First-principles data

Rb2US3 in C2/m by r2SCAN+rVV10 => elastic constant (C46) 9.0 GPa
RbMnZrF7 in Cmcm by r2SCAN+U and HSE06 (remark: has imaginary modes) => static permittivity 8.3
Ag2HgGeO4 in Fmm2, electrons by r2SCAN+SOC (remark: The undoped crystal's own electrons and holes change the coefficient by 10 μV/K or more up to 10¹⁹ per cm³ at 300 K, up to 10²⁰ at 600 K and up to 10²⁰ at 900 K, and the second set's often at heavier doping and lower temperature too. Those values hang on the overlap, and on giving electrons and holes the same relaxation time. r2SCAN can close a real gap. HSE06 gives these bands a gap of 0.81 eV) => highest power factor over relaxation time (300 K) 1.2 ×10¹⁰ W/(m K² s), highest power factor over relaxation time (600 K) 4.2 ×10¹⁰ W/(m K² s), highest power factor over relaxation time (900 K) 8.7 ×10¹⁰ W/(m K² s)
CrNi2Rh5 in I4/mmm by r2SCAN => colour CIELAB (L*) 89, colour CIELAB (a*) 0.00, colour CIELAB (b*) 3, colour CIELAB (C*) 3